With r2SCAN and r2SCAN+rVV10, we obtain for matlockite-type barium fluoroiodide (space group P4/nmm, no. 129) a highest polar longitudinal frequency of 309 cm-1. With r²SCAN, we obtain for schafarzikite-type MgSb2O4 a highest polar longitudinal frequency of 730 cm-1. Calculations on monobasic lead sulfate (space group C2/m, no. 12) with r²SCAN yield a highest polar longitudinal frequency of 1167 cm-1. Calculations on TlAgSe (space group Pnma, no. 62) with r²SCAN yield a highest polar longitudinal frequency of 152 cm-1.